Calculated properties

Na3TlO2 (Pnma, no. 62), p-type carriers | r²SCAN with spin–orbit coupling | thermoelectric power (TEP) at 900 K with doping of 1e+18 per cubic centimetre: 773 μV/K | thermoelectric power (TEP) at 900 K with doping of 1e+19 per cubic centimetre: 575 μV/K | thermoelectric power (TEP) at 900 K with doping of 1e+20 per cubic centimetre: 376 μV/K | thermoelectric power (TEP) at 900 K with doping of 1e+21 per cubic centimetre: 177 μV/K
NbP (I41md), electrons | r²SCAN with spin–orbit coupling (remark: The undoped crystal's own electrons and holes change the coefficient by 10 μV/K or more up to 10²⁰ per cm³ at 300 K, up to 10²¹ at 600 K and up to 10²¹ at 900 K, and the second set's often at heavier doping and lower temperature too. Those values hang on the overlap, and on giving electrons and holes the same relaxation time. r2SCAN can close a real gap. HSE06 gives these bands no gap) | thermoelectric power (TEP) at 900 K with doping of 1e+18 per cubic centimetre: -13 μV/K | thermoelectric power (TEP) at 900 K with doping of 1e+19 per cubic centimetre: -14 μV/K | thermoelectric power (TEP) at 900 K with doping of 1e+20 per cubic centimetre: -28 μV/K | thermoelectric power (TEP) at 900 K with doping of 1e+21 per cubic centimetre: -87 μV/K
sibirskite (CaBO2(OH)), n-type conduction | r²SCAN with spin–orbit coupling | thermoelectric power (TEP) at 900 K with doping of 1e+18 per cubic centimetre: -555 μV/K | thermoelectric power (TEP) at 900 K with doping of 1e+19 per cubic centimetre: -358 μV/K | thermoelectric power (TEP) at 900 K with doping of 1e+20 per cubic centimetre: -174 μV/K
BaCuScSe3 (Cmcm), electrons | HSE06 with spin–orbit coupling | thermoelectric power (TEP) at 900 K with doping of 1e+18 per cubic centimetre: -584 μV/K | thermoelectric power (TEP) at 900 K with doping of 1e+19 per cubic centimetre: -387 μV/K | thermoelectric power (TEP) at 900 K with doping of 1e+20 per cubic centimetre: -199 μV/K | thermoelectric power (TEP) at 900 K with doping of 1e+21 per cubic centimetre: -68 μV/K
strontium arsenide (Pnma, no. 62), p-type carriers | HSE06 with spin–orbit coupling | thermoelectric power (TEP) at 900 K with doping of 1e+18 per cubic centimetre: 689 μV/K | thermoelectric power (TEP) at 900 K with doping of 1e+19 per cubic centimetre: 492 μV/K | thermoelectric power (TEP) at 900 K with doping of 1e+20 per cubic centimetre: 300 μV/K | thermoelectric power (TEP) at 900 K with doping of 1e+21 per cubic centimetre: 132 μV/K
aluminium niobate (P2/c, no. 13), n-type conduction | HSE06 with spin–orbit coupling | thermoelectric power (TEP) at 900 K with doping of 1e+18 per cubic centimetre: -792 μV/K | thermoelectric power (TEP) at 900 K with doping of 1e+19 per cubic centimetre: -593 μV/K | thermoelectric power (TEP) at 900 K with doping of 1e+20 per cubic centimetre: -396 μV/K | thermoelectric power (TEP) at 900 K with doping of 1e+21 per cubic centimetre: -210 μV/K
Ca2Bi2O2S3 (C2/m, no. 12), n-type conduction | HSE06 with spin–orbit coupling | thermoelectric power (TEP) at 900 K with doping of 1e+18 per cubic centimetre: -695 μV/K | thermoelectric power (TEP) at 900 K with doping of 1e+19 per cubic centimetre: -497 μV/K | thermoelectric power (TEP) at 900 K with doping of 1e+20 per cubic centimetre: -298 μV/K | thermoelectric power (TEP) at 900 K with doping of 1e+21 per cubic centimetre: -100 μV/K
SrIr2B2 (Fddd), electrons | r²SCAN with spin–orbit coupling (remark: The undoped crystal's own electrons and holes change the coefficient by 10 μV/K or more up to 10²¹ per cm³ at 300 K, up to 10²¹ at 600 K and up to 10²¹ at 900 K, and the second set's often at heavier doping and lower temperature too. Those values, of which some even have their sign reversed, hang on the overlap, and on giving electrons and holes the same relaxation time. r2SCAN can close a real gap. HSE06 gives these bands no gap) | thermoelectric power (TEP) at 900 K with doping of 1e+18 per cubic centimetre: 33 μV/K | thermoelectric power (TEP) at 900 K with doping of 1e+19 per cubic centimetre: 33 μV/K | thermoelectric power (TEP) at 900 K with doping of 1e+20 per cubic centimetre: 32 μV/K | thermoelectric power (TEP) at 900 K with doping of 1e+21 per cubic centimetre: 11 μV/K
LiScS2 (R-3m), electrons | HSE06 with spin–orbit coupling | thermoelectric power (TEP) at 900 K with doping of 1e+18 per cubic centimetre: -686 μV/K | thermoelectric power (TEP) at 900 K with doping of 1e+19 per cubic centimetre: -488 μV/K | thermoelectric power (TEP) at 900 K with doping of 1e+20 per cubic centimetre: -293 μV/K | thermoelectric power (TEP) at 900 K with doping of 1e+21 per cubic centimetre: -123 μV/K
Ag2HgSiS4 (I-42m), electrons | r²SCAN with spin–orbit coupling (remark: The undoped crystal's own electrons and holes change the coefficient by 10 μV/K or more up to 10¹⁸ per cm³ at 900 K, and the second set's often at heavier doping and lower temperature too. Those values hang on the gap, and on giving electrons and holes the same relaxation time. r2SCAN usually makes a gap too narrow. HSE06 gives these bands a gap of 1.53 eV) | thermoelectric power (TEP) at 900 K with doping of 1e+18 per cubic centimetre: -395 μV/K | thermoelectric power (TEP) at 900 K with doping of 1e+19 per cubic centimetre: -255 μV/K | thermoelectric power (TEP) at 900 K with doping of 1e+20 per cubic centimetre: -117 μV/K
SnF3 (Fm-3m, no. 225), p-type carriers | HSE06 with spin–orbit coupling | thermoelectric power (TEP) at 900 K with doping of 1e+18 per cubic centimetre: 773 μV/K | thermoelectric power (TEP) at 900 K with doping of 1e+19 per cubic centimetre: 575 μV/K | thermoelectric power (TEP) at 900 K with doping of 1e+20 per cubic centimetre: 376 μV/K | thermoelectric power (TEP) at 900 K with doping of 1e+21 per cubic centimetre: 174 μV/K
dilithium tetrachlorozincate (Fd-3m, no. 227), p-type carriers | r²SCAN with spin–orbit coupling | thermoelectric power (TEP) at 900 K with doping of 1e+18 per cubic centimetre: 841 μV/K | thermoelectric power (TEP) at 900 K with doping of 1e+19 per cubic centimetre: 643 μV/K | thermoelectric power (TEP) at 900 K with doping of 1e+20 per cubic centimetre: 445 μV/K | thermoelectric power (TEP) at 900 K with doping of 1e+21 per cubic centimetre: 249 μV/K
stannite CuZn2InSe4, n-type conduction | r²SCAN with spin–orbit coupling (remark: The undoped crystal's own electrons and holes change the coefficient by 10 μV/K or more up to 10¹⁸ per cm³ at 900 K, and the second set's often at heavier doping and lower temperature too. Those values hang on the gap, and on giving electrons and holes the same relaxation time. r2SCAN usually makes a gap too narrow. HSE06 gives these bands a gap of 1.37 eV) | thermoelectric power (TEP) at 900 K with doping of 1e+18 per cubic centimetre: -304 μV/K | thermoelectric power (TEP) at 900 K with doping of 1e+19 per cubic centimetre: -168 μV/K
LaAg3Se3 (R-3, no. 148), p-type carriers | HSE06 with spin–orbit coupling | thermoelectric power (TEP) at 900 K with doping of 1e+18 per cubic centimetre: 672 μV/K | thermoelectric power (TEP) at 900 K with doping of 1e+19 per cubic centimetre: 475 μV/K | thermoelectric power (TEP) at 900 K with doping of 1e+20 per cubic centimetre: 291 μV/K | thermoelectric power (TEP) at 900 K with doping of 1e+21 per cubic centimetre: 132 μV/K
Cu3AuS2 (P1, no. 1), n-type conduction | HSE06 with spin–orbit coupling | thermoelectric power (TEP) at 900 K with doping of 1e+18 per cubic centimetre: -598 μV/K | thermoelectric power (TEP) at 900 K with doping of 1e+19 per cubic centimetre: -404 μV/K | thermoelectric power (TEP) at 900 K with doping of 1e+20 per cubic centimetre: -217 μV/K | thermoelectric power (TEP) at 900 K with doping of 1e+21 per cubic centimetre: -72 μV/K
Rb2ZnH4 (Pnma, no. 62), p-type carriers | HSE06 with spin–orbit coupling | thermoelectric power (TEP) at 900 K with doping of 1e+18 per cubic centimetre: 778 μV/K | thermoelectric power (TEP) at 900 K with doping of 1e+19 per cubic centimetre: 580 μV/K | thermoelectric power (TEP) at 900 K with doping of 1e+20 per cubic centimetre: 382 μV/K | thermoelectric power (TEP) at 900 K with doping of 1e+21 per cubic centimetre: 185 μV/K
SrCaSn2Te4 (P2/m), electrons | r²SCAN with spin–orbit coupling | thermoelectric power (TEP) at 900 K with doping of 1e+18 per cubic centimetre: -601 μV/K | thermoelectric power (TEP) at 900 K with doping of 1e+19 per cubic centimetre: -408 μV/K | thermoelectric power (TEP) at 900 K with doping of 1e+20 per cubic centimetre: -238 μV/K | thermoelectric power (TEP) at 900 K with doping of 1e+21 per cubic centimetre: -120 μV/K
octalithium silicate (P63cm, no. 185), n-type conduction | HSE06 with spin–orbit coupling | thermoelectric power (TEP) at 900 K with doping of 1e+18 per cubic centimetre: -581 μV/K | thermoelectric power (TEP) at 900 K with doping of 1e+19 per cubic centimetre: -384 μV/K | thermoelectric power (TEP) at 900 K with doping of 1e+20 per cubic centimetre: -196 μV/K | thermoelectric power (TEP) at 900 K with doping of 1e+21 per cubic centimetre: -57 μV/K
Cd(C2H6OS)2(SCN)2 (P-1), electrons | r²SCAN with spin–orbit coupling | thermoelectric power (TEP) at 900 K with doping of 1e+18 per cubic centimetre: -772 μV/K | thermoelectric power (TEP) at 900 K with doping of 1e+19 per cubic centimetre: -573 μV/K | thermoelectric power (TEP) at 900 K with doping of 1e+20 per cubic centimetre: -375 μV/K | thermoelectric power (TEP) at 900 K with doping of 1e+21 per cubic centimetre: -174 μV/K
BaPd2S4 (P21/m, no. 11), n-type conduction | r²SCAN with spin–orbit coupling (remark: The undoped crystal's own electrons and holes change the coefficient by 10 μV/K or more up to 10¹⁸ per cm³ at 900 K, and the second set's often at heavier doping and lower temperature too. Those values hang on the gap, and on giving electrons and holes the same relaxation time. r2SCAN usually makes a gap too narrow. HSE06 gives these bands a gap of 1.78 eV) | thermoelectric power (TEP) at 900 K with doping of 1e+18 per cubic centimetre: -548 μV/K | thermoelectric power (TEP) at 900 K with doping of 1e+19 per cubic centimetre: -432 μV/K | thermoelectric power (TEP) at 900 K with doping of 1e+20 per cubic centimetre: -240 μV/K | thermoelectric power (TEP) at 900 K with doping of 1e+21 per cubic centimetre: -89 μV/K
HfTi2Pd4Sb4 (I-42m, no. 121), p-type carriers | r²SCAN with spin–orbit coupling (remark: The undoped crystal's own electrons and holes change the coefficient by 10 μV/K or more up to 10¹⁸ per cm³ at 600 K and up to 10¹⁹ at 900 K, and the second set's often at heavier doping and lower temperature too. Those values hang on the gap, and on giving electrons and holes the same relaxation time) | thermoelectric power (TEP) at 900 K with doping of 1e+18 per cubic centimetre: 111 μV/K | thermoelectric power (TEP) at 900 K with doping of 1e+19 per cubic centimetre: 364 μV/K | thermoelectric power (TEP) at 900 K with doping of 1e+20 per cubic centimetre: 377 μV/K | thermoelectric power (TEP) at 900 K with doping of 1e+21 per cubic centimetre: 190 μV/K
β-NaFeO2-type lithium gallium sulfide, p-type carriers | HSE06 with spin–orbit coupling | thermoelectric power (TEP) at 900 K with doping of 1e+18 per cubic centimetre: 722 μV/K | thermoelectric power (TEP) at 900 K with doping of 1e+19 per cubic centimetre: 524 μV/K | thermoelectric power (TEP) at 900 K with doping of 1e+20 per cubic centimetre: 330 μV/K | thermoelectric power (TEP) at 900 K with doping of 1e+21 per cubic centimetre: 155 μV/K
SrSnTa2O7 (I-4m2, no. 119), n-type conduction | r²SCAN with spin–orbit coupling (remark: The undoped crystal's own electrons and holes change the coefficient by 10 μV/K or more up to 10¹⁹ per cm³ at 900 K, and the second set's often at heavier doping and lower temperature too. Those values hang on the gap, and on giving electrons and holes the same relaxation time. r2SCAN usually makes a gap too narrow. HSE06 gives these bands a gap of 1.33 eV) | thermoelectric power (TEP) at 900 K with doping of 1e+18 per cubic centimetre: -338 μV/K | thermoelectric power (TEP) at 900 K with doping of 1e+19 per cubic centimetre: -395 μV/K | thermoelectric power (TEP) at 900 K with doping of 1e+20 per cubic centimetre: -215 μV/K | thermoelectric power (TEP) at 900 K with doping of 1e+21 per cubic centimetre: -55 μV/K
BaAuTeF (P4/nmm), electrons | HSE06 with spin–orbit coupling | thermoelectric power (TEP) at 900 K with doping of 1e+18 per cubic centimetre: -561 μV/K | thermoelectric power (TEP) at 900 K with doping of 1e+19 per cubic centimetre: -364 μV/K | thermoelectric power (TEP) at 900 K with doping of 1e+20 per cubic centimetre: -180 μV/K | thermoelectric power (TEP) at 900 K with doping of 1e+21 per cubic centimetre: -67 μV/K